Computed values

According to HSE, Au$_{3}$ZnAl$_{2}$ (P4/mmm, tetragonal) has a cell volume of 96.18 Å³ and a number of formula units Z of 1.
According to r²SCAN, lanthanum ditelluride (LaTe$_{2}$) (P4/nmm, tetragonal) has a cell volume of 194.0 Å³ and a number of formula units Z of 2.
At the r²SCAN level, GaAlN$_{2}$ (P3m1, trigonal) shows a cell volume of 43.60 Å³ and a number of atoms in the cell of 4.
According to PET-OMat-S (machine-learned potential), CoCuP (P4/nmm, tetragonal) has a cell volume of 69.54 Å³ and a number of atoms in the cell of 6.
According to MACE-MPA-0 (machine-learned potential), Zr$_{2}$OS (P6$_{3}$/mmc, hexagonal) has a cell volume of 125.9 Å³, a number of atoms in the cell of 8 and a volume per atom of 15.74 Å³.
According to r²SCAN+rVV10, Ti$_{3}$C$_{2}$Ga MAX phase has a cell volume (12 atoms) of 149.2 Å³.
At the r²SCAN+D3(BJ) level, ZrSe$_{2}$I$_{2}$ (P-1, triclinic) shows a cell volume of 324.3 Å³ and a number of formula units Z of 2.
At the r²SCAN level, zirconium digermanide (ZrGe$_{2}$) (P2$_{1}$/m, monoclinic) shows a cell volume (6 atoms) of 109.5 Å³ and a volume per atom of 18.25 Å³.
At the r²SCAN+rVV10 level, AsBrHg$_{2}$ (I$\bar{4}$2d) shows a cell volume of 506.7 Å³, a number of atoms in the cell of 16 and a volume per atom of 31.67 Å³.
At the r²SCAN level, CeIr$_{2}$B (I4$_{1}$/amd, tetragonal) shows a cell volume of 512.3 Å³, a number of formula units Z of 8 and a volume per atom of 16.01 Å³.
At the LDA level, Ti$_{2}$BiAs (R-3m, rhombohedral) shows a cell volume (hexagonal axes) of 228.5 Å³, a number of atoms in the cell of 12 and a volume per atom of 19.04 Å³.
According to revTPSS, Zr5Sb4 (P63/mcm) has a cell volume of 395.1 Å³ and a number of formula units Z of 2.
According to r²SCAN, CsRh$_{4}$Sb$_{12}$ (Im-3, cubic) has a cell volume (Z = 2) of 837.1 Å³ and a volume per atom of 24.62 Å³.
At the GGA-PBEsol level, indium sesquioxide (In$_{2}$O$_{3}$) (C2/m, monoclinic) shows a cell volume (20 atoms) of 264.6 Å³.
At the r²SCAN+U level, Fe2O3 (P3121) shows a cell volume (Z = 3) of 217.3 Å³ and a volume per atom of 14.49 Å³.
At the HSE level, Al$_{2}$GeS (I-42d, tetragonal) shows a cell volume of 351.2 Å³, a number of atoms in the cell of 16 and a volume per atom of 21.95 Å³.
According to r²SCAN, NdCu2In (Fm-3m) has a cell volume (Z = 4) of 306.2 Å³.
At the MS2 level, AuCl3 (P21/c) shows a cell volume (16 atoms) of 473.6 Å³.
According to GGA-PBE, SnGe$_{4}$C (P3m1, trigonal) has a cell volume (6 atoms) of 135.5 Å³ and a volume per atom of 22.58 Å³.
At the r²SCAN level, Au$_{5}$InSi (P4/mmm, tetragonal) shows a cell volume of 126.9 Å³ and a number of formula units Z of 1.
At the r²SCAN level, Sc3AlN4 (Cmmm) shows a cell volume of 170.4 Å³ and a number of formula units Z of 2.
According to HISS+SOC, W4Nb3Mo (Cm) has a cell volume (Z = 2) of 261.3 Å³.
At the r²SCAN level, Sc2S3-type lutetium sesquiselenide shows a cell volume (Z = 16) of 2164 Å³ and a volume per atom of 27.05 Å³.
At the r²SCAN level, SrSnN2 (I-42d) shows a cell volume of 271.8 Å³ and a number of formula units Z of 4.